| crystal | symmetry | case | functional | remark | result |
|---|---|---|---|---|---|
| YMg2Ni | Cmcm | - | r2SCAN | - | bulk elastic modulus 61 GPa |
| B2S3 | P21/c | (100) surface, ending in B over 2 S and B, from the bulk band edges | HSE06 | - | surface ionization energy 6.95 eV |
| monoclinic Ti8C3N4 | C2/m, #12 | neutral Va_Ti (next to 3 C and 2 N), 30 atoms per supercell, pure elements as reference | optB88-vdW | doubtful: it includes the strain energy of another functional's geometry | energy of formation 5.33 eV |
| R3m NiS(11-20) on Fm-3m CrN(100) | - | - | r²SCAN+rVV10 | - | minimum interfacial distance 1.93 Å; interface dipole (ID) 1.50 eV |
| monoclinic Pt3HfSe8 | C2/m, #12 | 2D sheet, 1 layer thick | r²SCAN+D3(BJ) | - | cleaving energy 0.36 J/m^2 |
| Sr(OH)2·H2O | Pmc21 | electrons | r²SCAN + SOC | - | Seebeck coefficient α for a doping density of 1e+18/cm³ at 900 K -549 μV K⁻¹; Seebeck coefficient α for a doping density of 1e+19/cm³ at 900 K -352 μV K⁻¹; Seebeck coefficient α for a doping density of 1e+20/cm³ at 900 K -168 μV K⁻¹ |
| CsPF6 | R-3 | - | r2SCAN | - | ΔE_hull 0.0 meV atom⁻¹; cohesive energy (E_coh) 4.21 eV per atom; mass density 3.59 g/cm^3 |
| triclinic Cr2ZnF12 | P-1, #2 | - | r²SCAN+U+rVV10 | - | spin splitting between the valence band edges 0.82 eV; opposite-spin conduction band edge above the CBM 0.89 eV |
| (101) tetragonal TiMgN2 surface | I41/amd, #141 | terminated by MgN over TiN | r2SCAN | - | γ_surf 1.48 J/m^2 |
| orthorhombic CmBO3 | Pnma, #62 | - | r2SCAN | - | total moment μ_tot 0.00 μB per formula unit |
| rhombohedral Al12Ir6Ba | R-3m, #166 | - | r2SCAN | - | real part of the dielectric function at 633 nm 7.3; imaginary part of the relative permittivity at 633 nm 10 |
| InAl4BAs6 | P3m1 | - | HSE06 | - | theoretical direct gap E_g,dir 0.251 eV |
| orthorhombic YSi(111)/hexagonal BN(0001) interface, coincidence cell 2 | - | - | r²SCAN+rVV10 | - | minimum interfacial distance 3.31 Å; interface dipole (ID) 0.696 eV |
| orthorhombic FeAc2N3 | Immm, #71 | - | r2SCAN | - | average Bader volume of Fe 12.1 Å3; average Bader volume of Ac 21.8 Å3; average Bader volume of N 14.3 Å3 |
| NiAs-type CoS | P63/mmc | - | HSE03 | - | average DOS within approximately ±0.4 eV of the Fermi level 0.367 states/eV per atom; max. Γ phonon freq. (computed cell) 397.4 cm^-1 |
| monoclinic Pb2OsO6H | Cm, #8 | 189Os Mössbauer spectroscopy | r2SCAN | - | Os isomer shift relative to a ¹⁸⁹Ir source -1.80 mm/s |
| monoclinic Sc3YO6 | P21/m, #11 | Zr_Sc, crystallographic site 2e, x/a = 0.68, y/b = 0.25, z/c = 0.01 | r²SCAN with HSE06 band edges | - | (+/0) defect level above the top of the valence band 4.23 eV; (+/0) defect level below the bottom of the conduction band 0.04 eV |
| hexagonal PbPt4Y2Ge | P-6m2, #187 | (2,2) superlattice | PET-OMat-S (machine-learned potential) | - | average volume per atom 20.3 Å^3/atom |
| orthorhombic SnRb2O2 | P212121, #19 | - | r2SCAN | - | elastic constant C11 47.8 GPa; elastic constant C12 11.2 GPa; elastic constant C13 5.0 GPa; elastic constant C22 41.9 GPa; elastic constant C23 8.9 GPa; elastic constant C33 37.7 GPa |
| rhombohedral ThCe3K3Se8 | R-3m, #166 | - | r²SCAN+rVV10 | - | magnitude of the Ce spin magnetic moment with spin-orbit coupling 1.00 μB; net spin moment μ_S from a spin-orbit calculation 0.99 μB per formula unit |
| orthorhombic ZnRh3Cr2 | Pmmm, #47 | - | r2SCAN | - | average Bader volume of Cr 10.1 Å3; average Bader volume of Rh 16.6 Å3; average Bader volume of Zn 11.1 Å3 |
| amorphous As27Ge15Se43Te15 | - | - | r²SCAN+rVV10 | a learned potential made the glass; this method failed its lab check; its conductivities tend to be low | κ_AF(300 K) 0.134 W/(m K); α(300 K) 0.104 mm²/s |
| tetragonal Y4Na5Si4O16F | I-4, #82 | - | r2SCAN | - | maximum e_33 over all directions 0.15 C/m2; maximum longitudinal piezoelectric strain coefficient 1.7 pC/N; maximum shear piezoelectric response d_shear 6.8 pC/N; absolute hydrostatic piezoelectric constant d_h 0.0 pC/N; maximum g_33 over all directions 16.7 mV m/N; highest thickness coupling coefficient k_t² 0.1 % |
| orthorhombic CoLuC2 | Amm2, #38 | +1.5% [001]/[010] shear strain | HSE12 | - | E_strained − E_unstrained 1.331 meV atom⁻¹; shearing stress 2.512 GPa |